Within DFT-LDA, GaPt6W in P4/mmm is found to have a unit-cell volume (Z = 1) of 117.0 Å³ and a volume per atom of 14.63 Å³.